formula & symmetry & case & functional & median mean free path of heat carriers [nm] & median speed of heat-carrying phonons [km s⁻¹] & median relaxation time of heat-carrying phonons [ps] \\
\hline
laihunite (Fe$_3$Si$_2$O$_8$) & - & absolute temperature 600 K & r²SCAN+U & 18 & 3.7 & 4.4 \\
Mg2InTaO6 & R3 & at 300 K & DFT-r2SCAN & 65 & 3.4 & 17 \\
Ba$_2$YC$_2$O$_6$F$_3$ & Pbcn & absolute temperature 300 K & DFT-r2SCAN & 20 & 2.4 & 7.7 \\
Ca2AlTaO6 & P21/c & at 300 K & DFT-r2SCAN & 37 & 3.7 & 9.2 \\
MgBe2Se3 & Cc & at 600 K & DFT-r2SCAN & 61 & 2.7 & 20 \\
double perovskite TiNiLa$_2$O$_6$ & - & absolute temperature 300 K & r²SCAN+U & 74 & 3.2 & 15 \\
PaRbCs$_2$Se$_4$ & P2/m & absolute temperature 300 K & r²SCAN+rVV10 & 3.6 & 1.2 & 3.2 \\
AlInO$_3$ & P6$_3$/mmc & absolute temperature 300 K & DFT-r2SCAN & 100 & 3.7 & 22 \\
manganese tetraboride (MnB$_4$) & Pnnm & absolute temperature 300 K & DFT-r2SCAN & 120 & 6.7 & 17 \\
AuNa$_2$RbO$_2$ & Pnnm & absolute temperature 300 K & DFT-r2SCAN & 11 & 1.7 & 6.9 \\
GeSeS & Pmm2 & at 300 K & r²SCAN+rVV10 & 38 & 3.6 & 11 \\
MoZrScO$_6$ & P4$_2$nm & absolute temperature 300 K & r²SCAN+U & 12 & 3.7 & 3.1 \\
Mg$_4$Se$_3$S & R3m & absolute temperature 300 K & r²SCAN+rVV10 & 73 & 2.5 & 30 \\
MgRbP & P4/nmm & absolute temperature 300 K & r²SCAN+rVV10 & 42 & 2.4 & 15 \\
LiCrP2O7 & P21 & at 300 K & r²SCAN+U & 76 & 3.8 & 15 \\
MoZrO$_4$ & C2/m & absolute temperature 600 K & r²SCAN+U & 15 & 3.9 & 3.2 \\
LaRbSeS & R3m & absolute temperature 300 K & r²SCAN+rVV10 & 20 & 1.8 & 11 \\
PbSb$_2$Te$_4$ & R$\bar{3}$m & absolute temperature 300 K & r²SCAN+rVV10 & 8.8 & 1.2 & 7.8 \\
barium tungsten oxide-II & - & absolute temperature 600 K & DFT-r2SCAN & 3.2 & 1.7 & 1.8 \\
iridium(IV) fluoride (IrF$_4$) & Fdd2 & absolute temperature 300 K & DFT-r2SCAN & 40 & 1.9 & 18 \\
In$_7$Te$_{10}$ & R32 & absolute temperature 300 K & r²SCAN+rVV10 & 82 & 1.4 & 43 \\
holmium oxide chloride (HoOCl) & P4/nmm & absolute temperature 600 K & DFT-r2SCAN & 3.2 & 2.7 & 1.4 \\
Ga8BiAs7 & F-43m & at 300 K & DFT-r2SCAN & 110 & 2.3 & 67 \\
SnZnCuO$_4$ & Imma & absolute temperature 600 K & DFT-r2SCAN & 55 & 3.0 & 13 \\
RhLiS$_4$ & P2$_1$/c & absolute temperature 300 K & DFT-r2SCAN & 59 & 3.2 & 17 \\
BiMg2ScO6 & R3 & at 300 K & DFT-r2SCAN & 91 & 3.6 & 20 \\
La$_2$OS$_2$ & Cmc2$_1$ & absolute temperature 600 K & DFT-r2SCAN & 10 & 2.4 & 3.7 \\
CrAgF$_6$ & P$\bar{1}$ & absolute temperature 300 K & r²SCAN+U & 13 & 2.4 & 5.2 \\
CrCaSrF$_7$ & Pnma & absolute temperature 300 K & r²SCAN+U & 4.5 & 1.8 & 1.7 \\
SrEr2O4 & Pnma & at 300 K & DFT-r2SCAN & 30 & 2.6 & 10 \\
ZrSr$_2$O$_4$ & Pbam & absolute temperature 300 K & DFT-r2SCAN & 31 & 3.1 & 8.4 \\
TiZrBa$_2$N$_4$ & P4mm & absolute temperature 300 K & DFT-r2SCAN & 31 & 2.5 & 12 \\